{"compound": "Li2MnO5Rh2", "space_group": "No. 156", "method": "r2SCAN+U", "unit cell volume (10 atoms) [Å³]": 100.6}